Simulation summary

SevenNet-l3i5 (machine-learned potential) predicts that Na2PbO2 in I4/mmm has an energy of formation of -0.97 eV/atom. r²SCAN predicts that Hf11GaN12 in P-62m, No. 189 has an energy of formation of -1.78 eV/atom. r²SCAN+rVV10 gives TaNaCs2Te4 in C2, No. 5 an energy of formation of -0.93 eV/atom. r²SCAN gives KCsO in P4/nmm, No. 129 an energy of formation of -1.11 eV/atom. r²SCAN+rVV10 predicts that Te7O12F4 in C2 has an energy of formation of -1.36 eV/atom. r²SCAN gives PdCuBa2O4 in C2/m, No. 12 an energy of formation of -1.81 eV/atom. r²SCAN gives antiperovskite Li3OBr in Pm-3m an energy of formation of -1.85 eV/atom. r²SCAN predicts that Li3W2N4 in R-3m has an energy of formation of -0.78 eV/atom.